First-principles data

crystal	space group	method	result
Ni3Ir	Pm-3m	DFT-r2SCAN	⟨V_Bader⟩(Ni) 10.1 Å3; ⟨V_Bader⟩(Ir) 16.2 Å3
K2PbCr2O8	R-3m	DFT-r2SCAN	⟨V_Bader⟩(K) 18.0 Å3; ⟨V_Bader⟩(Pb) 20.8 Å3; ⟨V_Bader⟩(Cr) 7.0 Å3; ⟨V_Bader⟩(O) 15.6 Å3
Cd2ZnTeO6	R3	DFT-r2SCAN	⟨V_Bader⟩(Cd) 14.2 Å3; ⟨V_Bader⟩(Zn) 8.7 Å3; ⟨V_Bader⟩(Te) 8.5 Å3; ⟨V_Bader⟩(O) 12.1 Å3
RbSb	P21/c	r2SCAN+rVV10	⟨V_Bader⟩(Rb) 31.8 Å3; ⟨V_Bader⟩(Sb) 50.9 Å3